First-principles data

A gold-for-iridium substitution (site 2 of 4) in La3Ir8In (Cm) (1/24 substitution) was studied in DFT (PBEsol), where its substitution energy E_sub equals -0.3 eV.
An iron-for-aluminum substitution (site 2 of 2) in In3AlAs4 (Cm) (1/6 substitution) was studied in PET-OMat-S (machine-learned potential), where its substitution energy E_sub equals 2.1 eV.
An iodine-for-selenium substitution in Th3P4-type La3Se4 (1/16 substitution) was studied in optB88-vdW (remark: doubtful: it includes the strain energy of another functional's geometry), where its substitution energy E_sub equals 1.5 eV.
Nb substituting for Zr in HfZrAl4 (F-43m) (1 in 4) was studied in LAK (remark: doubtful: it includes the strain energy of another functional's geometry), where its substitution energy E_sub equals 0.6 eV.
Within r2SCAN meta-GGA, a palladium-for-platinum substitution in SrPtZn (Pnma) (1/8 substitution) is found to have a substitution energy E_sub of 0.6 eV.
A bismuth-for-zinc substitution in ilmenite-type ZnSiO3 (1/8 substitution) was studied in PET-MAD-S 1.6 (machine-learned potential), where its substitution energy E_sub equals 3.6 eV.
A tantalum-for-hafnium substitution (site 1 of 3) in Hf5N4 (R-3m) (1/20 substitution) was studied in PET-OMAD-S (machine-learned potential), where its substitution energy E_sub equals 1.6 eV.
A substitutional yttrium impurity in Ir (1/27 substitution) was studied in HSE06 hybrid DFT (remark: doubtful: it includes the strain energy of another functional's geometry), where its substitution energy E_sub equals -0.2 eV.
Within r2SCAN meta-GGA, a mercury-for-aluminum substitution in chalcopyrite AgAlS2 (I-42d) (1/8 substitution) is found to have a substitution energy E_sub of 4.0 eV.
Within SevenNet-0 (machine-learned potential), a gallium-for-tin substitution in D019 Ti3Sn (1/6 substitution) is found to have a substitution energy E_sub of 0.0 eV.
Within r2SCAN meta-GGA, a strontium-for-lanthanum substitution (next to 3 Rh) in La8Rh3Co (R-3m) (1/16 substitution) is found to have a substitution energy E_sub of 0.5 eV.
N substituting for Se in 2H-NbSe2 (P63/mmc) (1 in 16) was studied in DFT-LDA (remark: doubtful: it includes the strain energy of another functional's geometry), where its substitution energy E_sub equals 0.1 eV.
Within HSE06 hybrid DFT, a zirconium-for-hafnium substitution in HfGe2 (P3_212) (1/9 substitution) is found to have a substitution energy E_sub of -0.3 eV.
Within MACE-MPA-0 (machine-learned potential), a calcium-for-sodium substitution in Cs2NaYbCl6 (Fm-3m) (1/4 substitution) is found to have a substitution energy E_sub of -4.9 eV.
Within MACE-MPA-0+D3(BJ) (machine-learned potential), an iodine-for-sulfur substitution (site 1 of 4) in Mo4S4Se3Te (P1) (1/8 substitution) is found to have a substitution energy E_sub of 1.2 eV.
A ruthenium-for-cobalt substitution (site 1 of 2) in Co2NiCuAl4 (Pmm2) (1/8 substitution) was studied in DFT (PBEsol), where its substitution energy E_sub equals -0.2 eV.
Within rVV10, a bismuth-for-selenium substitution (site 5 of 5) in Hf4ZrS5Se5 (Cm) (1/10 substitution) is found to have a substitution energy E_sub of 2.5 eV.
A cadmium-for-zinc substitution (site 2 of 4) in Hg2Zn4S3Se3 (P1) (1/8 substitution) was studied in DFT (PBEsol), where its substitution energy E_sub equals 0.2 eV.
Within MACE-MPA-0 (machine-learned potential), a sulfur-for-oxygen substitution in LiNbO3-type LiTaO3 (1/24 substitution) is found to have a substitution energy E_sub of 4.8 eV.